DFT results

CdI2-type HfSe2 by r²SCAN+D3(BJ) -> conventional cell volume 75.67 Å³, number of atoms in the cell 3